When the (0 0 1) face of orthorhombic plumbous chloride (Cl termination above Pb) is calculated with r2SCAN+rVV10, the depth of empty surface states below the conduction band minimum is 0.25 eV and the directionally averaged tensile surface stress is 0.0 N/m.
We ran r2SCAN+rVV10 on In2Cd13Se16 in No. 121 and found that its G is 14 GPa and its Young's modulus E is 38 GPa.
We ran r2SCAN+rVV10 on Mn2Se2S in No. 166 (remark: metallic, and in good metals electrons carry most of the heat) and found that its Pugh's ratio B/G is 2.00, its longitudinal wave speed c_L is 3.74 km/s, its shear sound velocity is 2.05 km/s, its Debye velocity is 2.28 km/s, its Debye characteristic temperature is 252 K and its minimum lattice contribution to the thermal conductivity is 0.60 W/m-K.
We ran r2SCAN+rVV10 on VCuCaTe3 in No. 11 and found that its magnitude of C_Q(Cu) is 6.46 MHz, its frequency of the uppermost Cu NQR line is 3.27 MHz, its vanadium electric field gradient (V_zz) is 1.94 ×10²¹ V/m², its EFG asymmetry parameter η at the V site is 0.59, its magnitude of C_Q(V) is 2.44 MHz and its frequency of the uppermost V NQR line is 0.504 MHz.
When EuFe2B6 in Immm is calculated with r²SCAN, the Bader volume averaged over Eu sites is 15.2 Å³, the Bader volume averaged over Fe sites is 9.1 Å³ and the Bader volume averaged over B sites is 8.0 Å³.
When La3Rh2In3 in P-62m is calculated with PBEsol, the bulk modulus B_0 is 75 GPa.
When Be2MgTe3 in No. 36 is calculated with r2SCAN+rVV10, the G is 27 GPa and the Young's modulus E is 69 GPa.
When VFeCs2S4 in No. 70 is calculated with r2SCAN+rVV10, the cesium electric field gradient (V_zz) is -2.29 ×10²¹ V/m², the EFG asymmetry parameter η at the Cs site is 0.59, the magnitude of C_Q(Cs) is 0.190 MHz, the frequency of the uppermost Cs NQR line is 0.039 MHz, the iron electric field gradient (V_zz) is -4.56 ×10²¹ V/m² and the EFG asymmetry parameter η at the Fe site is 0.16.
When CuFrS3 in No. 15 is calculated with HSE06, the calculated direct band gap is 2.14 eV, the calculated band gap with SOC is 1.93 eV and the calculated spin-orbit-corrected direct band-gap energy is 2.14 eV.
We ran r2SCAN+rVV10 on a-Al–Si–O–N (31.7 at.% Al, 8.9 at.% Si, 47.5 at.% O and 11.9 at.% N) (remark: a learned potential made the glass) and found that its gravimetric density is 3.038 g/cm³, its elastic modulus is 161.888 GPa, its avg. CN of cations is 4.374, its average distance between bonded atoms is 1.801 Å and its formation energy is -2.725 eV atom⁻¹.
When SrRaAs6 in No. 8 is calculated with r2SCAN+rVV10, the interband contribution to ε_2 at 3 eV is 12 and the interband contribution to ε_2 at 5 eV is 10.
We ran r²SCAN on K3RbP2O7 in No. 20 and found that its energy above the convex hull is 0.0 meV atom⁻¹, its cohesive energy E_c is 4.74 eV atom⁻¹ and its volumetric mass density is 2.80 g/cm³.
When Ti2CoAu in P4/mmm is calculated with r2SCAN+rVV10, the enthalpy of formation is -0.37 eV atom⁻¹.
We ran r²SCAN on TaNb3W4 in Pmmm and found that its unscreened Drude ħω_p is 7.79 eV, its minimum principal-axis bare plasma energy ħω_p,min is 7.34 eV, its lowest-energy plasmon is 14.62 eV, its quasi-static Q_LSPR (−ε_1/ε_2) at 633 nm is 0.25, its solar energy absorption of an opaque layer is 34 % and its luminous transmittance T_lum for a 10 nm thin film is 24 %.
When Li3V(PO4)2 in P-1 is calculated with r2SCAN+U, the volume is 9.6 Å³/atom.
We ran r²SCAN on Sc5Al in P4/mmm and found that its orbital-resolved DOS at E_F for Sc 3d (eV⁻¹ per Sc atom) is 0.56 and its orbital-resolved DOS at E_F for Al 3p (eV⁻¹ per Al atom) is 0.22.
When TaScCa2N4 in No. 10 is calculated with r²SCAN, the bulk modulus B_0 is 183 GPa.
When ScCsS2O8 in No. 164 is calculated with EV93, the ε_∞ (isotropic average) is 2.543, the directionally averaged long-wavelength refractive index is 1.595 and the birefringence (n_e − n_o) is -0.047. In the lab, ScCsS2O8 (trigonal, anhydrous alum type, P321) shows a refractive index of 1.558 (single crystal, at 589 nm, in the basal plane).
We ran r²SCAN on Zn6CuPd3 in No. 11 and found that its calculated electronic band gap is 0.00 eV.
When amorphous As11Se48Te30S11 is calculated with r2SCAN+rVV10, the gravimetric density is 4.604 g/cm³, the CN_avg is 2.197 and the average distance between bonded atoms is 2.492 Å.
When Ru3Sc4Si in No. 123 is calculated with r²SCAN, the spectral position of the reflectivity minimum is 460 nm and the reflectivity at the dip wavelength is 44 %.
When a carbon dopant on an oxygen site (CO) in magnesium selenite (MgSeO3) in No. 62 (site 8d at 0.18 0.08 0.36, in the growth that favours it most) is calculated with r2SCAN with HSE06 band edges, the defect formation energy at the valence band maximum (q = +3) is 2.80 eV, the defect formation energy at the valence band maximum (q = +2) is 4.15 eV, the defect formation energy at the valence band maximum (q = +1) is 6.00 eV, the defect formation energy at the valence band maximum (q = -1) is 10.98 eV and the defect formation energy at the valence band maximum (q = -2) is 13.87 eV.
When Al3CuPt2 in No. 65 is calculated with PBEsol, the calculated electronic band gap is 0.00 eV.
We ran PBEsol on Ir3Co2 in Cmmm and found that its volume is 12.7 Å³/atom.
We ran r2SCAN+rVV10 on Fm-3m CoSi2(111) on F-43m ZnSe(110) and found that its shortest interfacial contact distance is 2.35 Å and its interface dipole Δ is 0.65 eV.
We ran r2SCAN with HSE06 band edges on a chromium dopant on a gallium site (CrGa) in AlGaO3 in No. 155 (remark: further charges may be stable) and found that its double donor level (2+/+) above E_v is 1.00 eV, its double donor level (2+/+) below E_c is 5.02 eV, its donor level (+/0) above E_v is 1.85 eV, its donor level (+/0) below E_c is 4.17 eV, its acceptor level (0/-) above E_v is 5.99 eV and its acceptor level (0/-) below E_c is 0.04 eV.
When BaFeSn2F8 in P-1 is calculated with r2SCAN+U, the vibrational free energy at 50 K is 36 meV atom⁻¹, the vibrational free energy at 100 K is 33 meV atom⁻¹, the vibrational free energy at 200 K is 14 meV atom⁻¹, the vibrational free energy at 298 K is -14 meV atom⁻¹, the vibrational free energy at 600 K is -143 meV atom⁻¹ and the vibrational free energy at 1000 K is -372 meV atom⁻¹.
When SnCd2K2Te4 in No. 12 is calculated with PBEsol, the calculated lowest direct bandgap is 1.149 eV.
We ran HSE06 on LaSrPS in No. 160 and found that its calculated electronic band gap is 1.51 eV.
When BiY4Te7 in No. 115 is calculated with r2SCAN+rVV10, with independent particles, the imaginary part of the film's refractive index at 365 nm is 1.99 and the optical constant n of the film at a wavelength of 365 nm is 3.24.
We ran r²SCAN on ordered Sr0.5Ca0.5Sn3 in No. 187 and found that its spectral width of the hyperbolic regime is 0.00 eV and its mean imaginary dielectric constant ε₂ due to interband transitions at wavelengths of 800 to 2500 nm is 44.
We ran r2SCAN with HSE06 band edges on Ti vacancy in Ca2Ti3O8 in C2/m (site 4h at 0 0.27 0.5) and found that its transition level (4+/3+) above E_v is 0.60 eV and its transition level (4+/3+) below E_c is 3.82 eV.